Calculated properties

formula & space group & system & method & remark & result \\
\hline
dolomite-type CaCoC$_{2}$O$_{6}$ & - & evaluated at temperature T = 300 K & r2SCAN+U & - & median phonon mean free path for heat conduction 17 nm; median heat-carrier speed 3.5 km/s; median phonon scattering time for heat-carrying modes 4.3 ps \\
FeRh2Ir5 & I4/mmm & - & r²SCAN & - & theoretical E$_{g}$ (with SOC) 0.00 eV \\
film of cubic VN(100) on cubic CaSe(100) & - & - & r2SCAN+rVV10 & - & d$_{min}$ (film–substrate) 2.98 Å; interfacial dipole 0.456 eV \\
monoclinic RhNi$_{4}$W & C2/m & - & r²SCAN & - & D(E$_{F}$) with spin-orbit interaction 0.96 per eV per atom; cohesive energy with SOC 5.20 eV atom⁻¹ \\
I4/mmm In(101) on P63/mmc K3Sb(10-10), fit 2 & - & - & r2SCAN+rVV10 & - & d$_{min}$ (film–substrate) 2.87 Å; interfacial dipole 2.43 eV \\
rhombohedral MoCaF$_{6}$ & R$\bar{3}$ & - & r2SCAN+U and HSE06 & - & static dielectric constant ε$_{0}$ 5 \\
tetragonal Pt$_{2}$MnHf & P4/mmm & - & GGA-PBEsol & - & uniaxial magnetocrystalline anisotropy constant K$_{u}$ (positive for easy axis) 4.806 MJ/m³; orbital contribution to the magnetic moment of the most magnetic element 0.012 Bohr magnetons; ν$_{VRH}$ 0.291; v$_{L}$ (polycrystal) 4.620 km/s; polycrystalline shear wave velocity 2.506 km/s; elastic-constant Debye temperature T$_{D}$ 335.6 K \\
tetragonal Ti$_{2}$ZrLuP$_{2}$ & I4mm & - & OFR2 & - & theoretical VBM–CBM gap 0.0 eV \\
triclinic Ag$_{2}$PSe$_{5}$ & P1 & - & r2SCAN+rVV10 & - & V$_{zz}$(P) -8.07 ×10²¹ V/m²; EFG asymmetry parameter η at the P site 0.47 \\
orthorhombic Ta$_{6}$CP$_{5}$ & Amm2 & - & r²SCAN & - & calculated density 10.30 g/cm^3; mean NN distance 2.296 Å; cell length a 6.400 Å; length of lattice vector b 10.39 Å; cell parameter along the c axis 6.074 Å; mean distance between the phosphorus site and the 5 closest atoms 2.482 Å \\
Tl3Sc3HfS8 & R-3m & - & r²SCAN & - & average volume per atom 24 A^3/atom \\
orthorhombic Ir$_{2}$MgGe & Cmcm & - & r²SCAN & - & V$_{zz}$(Mg) -1.23 ×10²¹ V/m²; EFG asymmetry parameter η at the Mg site 0.52; magnitude of the Mg quadrupole coupling constant 5.94 MHz; highest NQR transition frequency for Mg 1.70 MHz; V$_{zz}$(Ge) 8.44 ×10²¹ V/m²; EFG asymmetry parameter η at the Ge site 0.71 \\
trigonal In$_{2}$CuAg$_{2}$Co & P3m1 & - & r²SCAN & - & average volume per atom 17 A^3/atom \\
orthorhombic MoW$_{2}$Ti$_{3}$B$_{4}$ & Amm2 & - & r²SCAN & - & theoretical E$_{g}$ (with SOC) 0.00 eV \\
hexagonal Ga$_{2}$PtMg$_{6}$ & P$\bar{6}$2m & - & r²SCAN & - & elastic shear modulus 32.8 GPa; elastic modulus 82.4 GPa; Poisson ratio 0.26; calculated density 4.65 g/cm^3; bulk modulus −V(∂P/∂V) 54.7 GPa; universal anisotropy 0.59 \\
tetragonal ZnSiAs$_{2}$(101)/tetragonal AgGaS$_{2}$(101) interface & - & - & r2SCAN+rVV10 with dielectric-dependent hybrid r2SCAN band edges & this method missed its lab check & valence band step from AgGaS$_{2}$ to ZnSiAs$_{2}$ 0.82 eV \\
orthorhombic Ir$_{3}$HfMg$_{2}$ & Cmmm & - & r²SCAN & - & L* value 78; CIE a* 2; b* value 6; C* value in CIELAB color space 7 \\
C14 Laves phase Tc$_{2}$Th & - & - & r²SCAN & - & V$_{zz}$(Th) -28.2 ×10²¹ V/m²; EFG asymmetry parameter η at the Th site 0.00; magnitude of the Th quadrupole coupling constant 2118 MHz; highest NQR transition frequency for Th 636 MHz \\
tetragonal LiPt$_{4}$Cd$_{3}$ & I4/mmm & - & HSE06 & - & minimum optical phonon frequency ω$_{min}$ at the Γ point (imaginary modes negative) 68.74 1/cm \\
MnCu6Al & P-6m2 & - & r²SCAN & - & magnitude of the Al quadrupole coupling constant 0.557 MHz; highest NQR transition frequency for Al 0.152 MHz \\
rhombohedral Sn$_{2}$Pb$_{3}$Se$_{4}$Te & R3m & - & GGA-PBEsol & - & average volume per atom 28 A^3/atom \\
cubic WNiPb$_{2}$O$_{6}$ & Fm$\bar{3}$m & - & r2SCAN+U & - & ΔE$_{hull}$ 39 meV/atom; calculated density 9.94 g/cm^3 \\
cubic W$_{3}$Nb & Fm$\bar{3}$m & (2 1 1) facet & r²SCAN & - & E$_{vac}$ − E$_{F}$ 4.1 eV \\
rhombohedral Tm$_{3}$Sr$_{4}$LiSe$_{8}$ & R$\bar{3}$m & - & r²SCAN & - & λ 0.22; proportion of the total e-ph coupling strength λ carried by the three lowest-lying branches 6 %; SC transition temperature with 4f magnetism ignored 0.00 K; SC transition temperature including gap anisotropy in the absence of 4f moments 0.00 K; phonon-enhanced Sommerfeld coefficient 10 mJ/(K² mol of formula units); Fermi-level density of states g(E$_{F}$) summed over spin 0.23 per eV per atom \\